| Crystal | Symmetry | Functional | Remark | Result |
|---|---|---|---|---|
| Co-Pt-Ni compound CoPt4Ni | P4/mmm | HISS | - | unit cell volume 85.46 Å³; number of atoms in the cell 6 |
| scandium carbide Sc7C5 | C2/m | r²SCAN | - | unit cell volume (Z = 2) 340.6 Å³; volume per atom 14.19 Å³ |
| LaYBi2 | C2/m | GGA-PBEsol | - | unit cell volume 262.0 Å³; number of formula units Z 2; volume per atom 32.75 Å³ |
| lanthanum iron oxide La2FeO4 | Fmmm | MACE-MPA-0 (machine-learned potential) | not the ground state; doubtful | unit cell volume 395.1 Å³; number of atoms in the cell 28; volume per atom 14.11 Å³ |
| Rh-Pt-Sn compound Rh2PtSn4 | C2/m | r²SCAN | - | unit cell volume 281.1 Å³; number of atoms in the cell 14; volume per atom 20.08 Å³ |
| Cd2MgS2Se | Imm2 | PET-MAD-S 1.6 (machine-learned potential) | - | unit cell volume 306.3 Å³; number of formula units Z 2 |
| Pb2HfTiO6 | P4/mmm | GGA-PBEsol | - | unit cell volume (10 atoms) 131.1 Å³ |
| Ag-Cu-Al compound AgCu2Al | F-43m | revPBE | - | unit cell volume 232.3 Å³; number of formula units Z 4 |
| tantalum zirconium titanium nitride TaZr2TiN4 | Pmm2 | GGA-PBEsol | - | unit cell volume (8 atoms) 86.38 Å³ |
| copper gallium telluride CuGaTe2 | Pm | r²SCAN+D3(BJ) | - | unit cell volume (Z = 1) 103.5 Å³ |
| hafnium niobium nitride HfNb3N4 | I4/mmm | HSE | - | unit cell volume 172.3 Å³; number of atoms in the cell 16 |
| NbWSSe3 | P3m1 | rVV10 | - | unit cell volume (Z = 1) 128.3 Å³ |